Computed values

| crystal | space group | case | method | remark | result |
|---|---|---|---|---|---|
| MgTa2O6 | P42/mnm | interstitial O, in the growth that favours it most | r2SCAN with HSE06 band edges | further charges may be stable | formation energy with Fermi level at valence band top (charge 0) 2.88 eV; formation energy with Fermi level at valence band top (charge -1) 5.43 eV; formation energy with Fermi level at valence band top (charge -2) 8.00 eV |
| Zn0.375Cd0.625Se/MgSe0.9375Te0.0625 heterojunction, coherently strained to (001)-oriented InP | - | - | HSE06 + spin-orbit coupling | - | electron barrier from the first layer into the second 1.032 eV; hole barrier from the first layer into the second 0.533 eV; computed first layer's gap 1.618 eV; computed second layer's gap 3.183 eV |
| orthorhombic Sr3Se2S(010) surface | Immm | Sr3Se2S termination above Sr3Se2S | r2SCAN+rVV10 | - | tensile surface stress averaged over directions 0.8 N/m |
| Lu3O2F5 | Pnma | - | DFT-r2SCAN | - | distance to the next valence band 0.00 eV |
| trigonal Mg3Pt2Zn4 intermetallic | P-3m1 | - | DFT-r2SCAN | - | unscreened plasma energy of free electrons 6.88 eV; least unscreened plasma energy over polarisations 5.86 eV; lowest plasmon 13.82 eV; plasmonic quality −ε1/ε2 at 633 nm 1.9; sunlight absorbed by an opaque piece 27 %; daylight through a 10 nm film 53 % |
| rhombohedral thallium protactinium sulfide TlPaS3 | R-3 | - | r2SCAN+rVV10 | - | quadrupole coupling size (S) 2.43 MHz; highest NQR line (S) 1.40 MHz |
| hexagonal scandium zirconium nitride ScZr2N3 | P63/mmc | - | r2SCAN+rVV10 | - | net magnetic moment 0.00 μB per atom |
| tetragonal ordered Sc0.25Ga0.5Al0.25N | P-4m2 | - | DFT (LDA) | - | computed band gap 2.28 eV |
| rhombohedral Al (aluminum) | R-3m | - | DFT-r2SCAN | - | permittivity at 633 nm (ε1) -63; permittivity at 633 nm (ε2) 20 |
| tetragonal Nb2NiRuSn2 intermetallic | I-42d | electrons | r2SCAN + spin-orbit coupling | The undoped crystal's own electrons and holes change the coefficient by 10 μV/K or more up to 10¹⁹ per cm³ at 600 K and up to 10²⁰ at 900 K, and the second set's often at heavier doping and lower temperature too. Those values hang on the gap, and on giving electrons and holes the same relaxation time. HSE06 gives these bands a gap of 0.58 eV | highest power factor over relaxation time (300 K) 7.4 ×10¹⁰ W/(m K² s); highest power factor over relaxation time (600 K) 21 ×10¹⁰ W/(m K² s); highest power factor over relaxation time (900 K) 39 ×10¹⁰ W/(m K² s) |
| Al5PSb4 | R3m | at 1.5 GPa | DFT-PBEsol | - | lowest optical phonon at the zone centre (negative if imaginary) 36.71 cm⁻¹; mean lattice thermal conductivity at 300 K 18.91 W/(m K); lattice thermal conductivity across the c axis at 300 K 20.58 W/(m K); mean lattice thermal conductivity at 300 K with a single isotope of each element 19.15 W/(m K) |
| barium titanate (100) [Amm2] on top of magnesium aluminate (100) [Fd-3m] | - | - | r2SCAN+rVV10 with HSE06 band edges | - | valence offset (film less substrate) 1.70 eV; conduction offset (film less substrate) -2.06 eV |
| orthorhombic calcium lanthanum tantalum nitride Ca2LaTaN4 | Pmn21 | - | DFT-r2SCAN | - | electron density of states mass 1.3 m_e; effective density of conduction states at 300 K 3.5e+19 per cm³; distance to the next conduction band 0.29 eV; hole mass 2.3 m_e; hole density of states mass 3.7 m_e; effective density of valence states at 300 K 1.8e+20 per cm³ |
| double perovskite Ba2ScNbO6 | - | temperature: 300 K | DFT-r2SCAN | - | frequency below which heat is carried (50%) 82 cm-1; frequency below which heat is carried (90%) 292 cm-1 |
| trigonal FeCoNi3 intermetallic | P3m1 | - | DFT-PBEsol | - | formation energy 0.01 eV per atom |
| Pm-3n V3Sb(100) on R-3m Cs2O(0001) | - | - | r2SCAN+rVV10 | - | shortest distance across 3.20 Å; interface dipole 1.94 eV |
| stillwellite-type barium borophosphate | - | temperature: 300 K | DFT-r2SCAN | - | cubic forces at classical thermal displacements percent of harmonic 13; four phonon percent of heat carrying phonons scattering 15; tunnelling percent of conductivity 13 |
| hexagonal LaNi2Al9 intermetallic | P6/mmm | - | DFT-r2SCAN | - | volume 17.2 Å³ per atom |
| AuGeS | Pmn21 | - | DFT-r2SCAN | - | absorption of a small sphere in water (400 to 700 nm) 13 μm²/μm³; absorption of a small sphere in water (700 to 1350 nm) 7.0 μm²/μm³ |
| NaPuTeSe | R3m | - | r2SCAN+rVV10 shifted to the HSE06 gap | - | computed onset above band gap 0.31 eV; onset of direct absorption at 10 per μm 2.07 eV; direct absorption at 589 nm 12 per μm; efficiency of an ideal solar cell 0.5 μm thick by direct absorption 22.7 % |
| orthorhombic Al5As3Se3 | Pmm2 | - | derived from diffusion Monte Carlo on cohesion (with LDA's fixed nodes) and from the RPA on formation and cohesion (on r2SCAN's orbitals) | - | shortfall of the RPA's cohesive energy 0.21 eV per atom |
| tetragonal Hf2ON2 | I4/mmm | hafnium interstitial (Hf(i)) | r2SCAN with HSE06 band edges | further charges may be stable | zero phonon line (electron capture at charge +3) 1.54 eV; relaxation energy (electron capture at charge +3) 0.47 eV; mean phonon energy (electron capture at charge +3) 64 meV; lower bound on the Huang Rhys factor (electron capture at charge +3) 7.3; classical barrier to nonradiative capture (electron capture at charge +3) 0.60 eV; emission peak if radiative (electron capture at charge +3) 1.07 eV |
| Cu6GeSi2S9 | P1 | - | DFT-HSE06 | - | computed least direct gap 1.61 eV; computed band gap with spin-orbit coupling 1.60 eV |
| monoclinic lanthanum zinc nitride La6Zn2N | P21/c | - | DFT-r2SCAN | - | site moments (Zn) -0.09 μB |